First-principles data

We ran r²SCAN+rVV10 on MgSc2Te2I4 (C2/m) and found that its calculated density is 4.77 g cm⁻³, its formation energy with respect to competing phases is 16 meV/atom and its cohesive energy per atom is 3.69 eV/atom. We ran r2SCAN on LiZrRhPt (F-43m) and found that its calculated density is 10.53 g cm⁻³, its cohesive energy per atom is 5.42 eV/atom and its Fermi-level density of states is 0.35 per eV per atom.